tetragonal Fe₂GeMn (P4/mmm) by r2SCAN → energy above hull 34 meV/atom, cohesive energy 4.20 eV/atom, states at Fermi level 0.40 per eV per atom, unenhanced Sommerfeld coefficient 3.76 mJ/(mol K²), density 8.09 g/cm³
Sc2Cu2Ga3 (Cmcm) by r2SCAN → energy above hull 56 meV/atom, cohesive energy 3.96 eV/atom, states at Fermi level 0.50 per eV per atom, unenhanced Sommerfeld coefficient 8.26 mJ/(mol K²), density 6.07 g/cm³